Calculated properties

LaOCl(001) on BaSnO₃(100); r2SCAN+rVV10; work of separation: 0.625 J m⁻²; shortest interatomic distance across the interface: 2.68 Å; dipole-induced potential shift at the interface: -0.809 eV
potassium tetrasilicate (K₂Si₄O₉) (space group #2); DFT-r2SCAN; elastic tensor component C45: 3.1 GPa; elastic tensor component C46: -2.4 GPa; elastic tensor component C56: 1.4 GPa
Cu₂MnCr₃O₈ (space group #166); r2SCAN+U; average QTAIM atomic volume of Cu: 12.0 Å^3; average QTAIM atomic volume of Mn: 6.8 Å^3; average QTAIM atomic volume of Cr: 7.6 Å^3; average QTAIM atomic volume of O: 11.3 Å^3
P63/mmc Re(10-10) on Fm-3m Cu(100), fit 4; r2SCAN+rVV10; work of separation: 3.92 J m⁻²; shortest interatomic distance across the interface: 2.44 Å; contact potential difference: 0.227 eV
crystalline Ta3TiN4 on amorphous HfO2 with 4.5 O/nm² between them; r2SCAN with HSE06 band edges (remark: a learned potential made the glass; doubtful); ΦBp: 3.623 eV
MoRhPd2 (space group P4mm); DFT-r2SCAN; C_abs/V of a small sphere in water (400–700 nm): 8.6 μm²/μm³; C_abs/V of a small sphere in water (700–1350 nm): 2.9 μm²/μm³
TlInPo₂ (space group #140); r2SCAN+rVV10; E_above_hull: 0.0 meV atom⁻¹; E_coh: 2.81 eV/atom; density ρ: 8.87 g/cm³; SOC-corrected formation energy: -0.246 eV/atom
MgCdIn₄O₈ (space group #12), point defect Ti_In (6-fold site), on 1 of 8 sublattice sites; DFT-PBEsol; substitution energy E_sub: -3.60 eV
TiVFeCo (space group #216), +1.6% (001) biaxial strain, out-of-plane dimension fixed; DFT-r2SCAN (remark: doubtful); nearest-neighbor distance averaged over all atoms: 2.568 Å; shortest V nearest-neighbour distance: 2.568 Å; d_max from V to its first coordination shell: 2.568 Å
Ir(111)/PtSi(011) (MnP structure); r2SCAN+rVV10 (remark: this method failed its lab check); work of separation: 3.59 J m⁻²; work of adhesion (capped at twice the metal surface energy): 3.59 J m⁻²; Young's contact angle: 76 °
emplectite (BiCuS₂), point defect Sᵢ; DD-RSH-CAM; (+1/0) donor level above the valence band: 0.24 eV; (+1/0) donor level below the conduction band: 1.23 eV; (0/-2) transition level above the valence band: 1.43 eV; (0/-2) transition level below the conduction band: 0.04 eV
WRu₃ (space group #187); DFT-r2SCAN; electron–phonon coupling constant λ: 0.82; proportion of the total e-ph coupling strength λ carried by the three lowest-lying branches: 38 %; superconducting transition temperature: 8.0 K; superconducting critical temperature Tc (anisotropic calculation): 8.2 K; superconducting transition temperature from the McMillan formula: 8.3 K; Allen–Dynes Tc: 8.6 K
InGeP (space group #156), (0001) biaxial strain, ε = -1.5%; DFT-HSE06; relative change in the (0001) interplanar spacing: 0.727 %
SrCuO₂(001) surface (space group #63), SrCuO₂-terminated, with SrCuO₂ beneath, from the bulk band edges; DFT-r2SCAN; surface electron affinity (EA): 2.85 eV
Ba₄MgSi₂N₆ (space group #70), point defect Al_Mg, at the allowed chemical potentials that minimize its formation energy; r2SCAN with HSE06 band edges; formation energy in the +1 charge state with the Fermi level at the valence band maximum: -0.79 eV
Cu3VS3 (space group Cm); r2SCAN+rVV10; density ρ: 4.52 g/cm³; decomposition energy ΔEd (compound minus competing phases): 111 meV atom⁻¹; E_coh: 4.35 eV/atom; density of states at the Fermi level: 0.14 per eV per atom